Calculated properties

According to r2SCAN meta-GGA, orthorhombic MnFe2 (Cmcm) has a Debye temperature (elastic) of 695.4 K.
At the r2SCAN meta-GGA level, AcZnGeH (P3m1) shows an effective mass of conduction electrons within the a–b plane of 0.13 mₑ and an effective electron mass in the c direction of 0.60 mₑ.
At the PBEsol+DMFT level, orthorhombic BaCu3O4 (Cmmm) shows a long-time d-shell moment in the paramagnet (maximum over sites) of 0.460 Bohr magnetons, a max. d-shell μ_inst of 0.910 Bohr magnetons and a QP mass enhancement of 3.147.
According to r2SCAN meta-GGA, orthorhombic Co13Cu3 (Amm2) has a V/N of 10.8 Å³ per atom.
At the r2SCAN meta-GGA level, hexagonal Y3Mg3IrPdCu (P-6) shows an interband contribution to ε_2 at 0.5 eV of 93, an interband contribution to ε_2 at 0.75 eV of 60, an interband contribution to ε_2 at 1 eV of 42, an interband contribution to ε_2 at 1.25 eV of 25, an interband contribution to ε_2 at 1.5 eV of 21 and an interband contribution to ε_2 at 2 eV of 17.
At the DFT (PBEsol) level, tetragonal Nb3Au2 (I4/mmm) shows an E_form of -0.19 eV/atom.
According to HSE06 hybrid DFT, Ba2TaVN6 (Amm2) has an E_form of -0.81 eV/atom.
At the DFT (PBEsol) level, FeGe4S2Te3 (Cm) shows an average distance from the Fe site to its 6 nearest neighbors of 2.618 angstrom.